Crystal, Space group, measured, Method, Remark, Formation energy from the elements [eV atom⁻¹]
Sr2RhFeSi2, P-4m2, -, AM05, doubtful: it includes the strain energy of another functional's geometry, -0.57
CdHg4Se5, Imm2, -, TPSS, doubtful: it includes the strain energy of another functional's geometry, -0.26
NH4CaCl3, Pmc21, -, r2SCAN, -, -1.36
CsK2LiCl4, Cmcm, -, r²SCAN+rVV10, -, -2.25
BaSrGeO4, P21/m, -, HSE06, -, -2.53
ZrPd6Bi, P4/mmm, -, r2SCAN, -, -0.53
VN, Fm-3m, formation enthalpy -217 kJ/mol (cubic), PBEsol, -, -1.17
Ba2MgH6, P-3m1, -, PBEsol, -, -0.50
LaCr2Ga2, I4/mmm, -, r2SCAN, doubtful: it includes the strain energy of another functional's geometry, -0.25
V12NiGe3, Pmmm, -, r2SCAN, -, -0.32
Zr2(BO4)(PO4), I-4m2, -, r2SCAN, -, -3.11
YHOSe, P21/m, -, SevenNet-l3i5+D3(BJ) (machine-learned potential), -, -2.01
La2Co2P2N, C2/m, -, r2SCAN, -, -1.09
La2AlPb, Amm2, -, HSE06, -, -0.66
W5Si3-type Cr5Si3, -, "formation enthalpy -211.4 kJ/mol, or -0.2739 eV/atom (298 K)", RPBE, -, -0.27
BaAuZnIn, R3m, -, vdW-DF3-opt2, doubtful: it includes the strain energy of another functional's geometry, -0.42